First-principles data

MS-B86bl predicts that monoclinic Zn2CdSe2S (Cc, monoclinic) has a hole mass (harmonic mean over directions) of 0.286 m_e.
N12 gives cubic Zn3BeS4 (P-43m, cubic) a hole mass (harmonic mean over directions) of 0.496 m_e.
r2SCAN+SOC predicts that monoclinic AlGaPSb (Cm, monoclinic) has a hole mass (harmonic mean over directions) of 0.259 m_e.
vdW-DF-C09 gives monoclinic Pb4Mg2I11Br (Pm, monoclinic) a hole mass (harmonic mean over directions) of 0.728 m_e.
PBEsol predicts that orthorhombic SnZnBeGeP4 (Aem2, orthorhombic) (remark: doubtful: it relaxed to a cell whose proportions differ from the given one's by over 8%) has a hole mass (harmonic mean over directions) of 0.213 m_e and an energy relative to the I-4 order of 28.12 meV/atom.
PBEsol predicts that MgHCl (P63/mmc) (+1.5% biaxial strain in the (11-20) plane) has a hole mass (harmonic mean over directions) of 0.781 m_e, an energy relative to the unstrained cell of 1.050 meV/atom and a mean in-plane stress, positive in tension of 0.751 GPa.
r2SCAN predicts that rhombohedral Al5Ga2P7 (R3m, rhombohedral) has a hole mass (harmonic mean over directions) of 0.374 m_e.
PBEsol predicts that Sr2GeO2Se2 (C2/m) (on the lattice of Sr2GeO2S2) has a hole mass (harmonic mean over directions) of 0.738 m_e.